- magnesium metaphosphate (C2/c): DFT (r2SCAN) ΔE_hull 0.0 meV/atom, cohesive energy 5.43 eV atom⁻¹, D_calc 2.98 g/cm^3; vs lab value: MgP2O6 (amorphous): density 2.43 g/cm³ (melt-quenched glass)
- Sr2CdSbP (Cmc21): r2SCAN+rVV10 ΔE_hull 3 meV/atom, cohesive energy 3.37 eV atom⁻¹, D_calc 4.88 g/cm^3, DFT+SOC formation energy -1.061 eV atom⁻¹
- Pb2(AsF6)(HF2)F2 (P-1): r2SCAN+rVV10 ΔE_hull 0.0 meV/atom, cohesive energy 3.88 eV atom⁻¹, D_calc 6.12 g/cm^3, DFT+SOC formation energy -2.360 eV atom⁻¹
- BaCeTcN4 (P21/m): DFT (r2SCAN) ΔE_hull 0.0 meV/atom, cohesive energy 5.46 eV atom⁻¹, D_calc 5.62 g/cm^3
- K2PbSc2O6 (C2/m): DFT (r2SCAN) ΔE_hull 34 meV/atom, cohesive energy 5.18 eV atom⁻¹, D_calc 4.59 g/cm^3, DFT+SOC formation energy -2.462 eV atom⁻¹
- KZn2NpCl8 (R-3): r2SCAN+U ΔE_hull 60 meV/atom, D_calc 3.41 g/cm^3
- Ra2GeTe2Se2 (P21/m): r2SCAN+rVV10 ΔE_hull 0.0 meV/atom, cohesive energy 3.95 eV atom⁻¹, D_calc 6.22 g/cm^3, DFT+SOC formation energy -1.401 eV atom⁻¹
- C6H22Cl7N4Rh (C2/c): r2SCAN+rVV10 ΔE_hull 85 meV/atom, cohesive energy 3.78 eV atom⁻¹, D_calc 1.98 g/cm^3